According to DFT (PBEsol), CrCoPd2 (space group P4/mmm) (remark: doubtful) has a calculated VBM–CBM gap of 0.00 eV.